PtIr2TiSi4 (space group Pm, #6)
functional: r²SCAN+rVV10
unit cell volume: 120.8 Å³
number of formula units Z: 1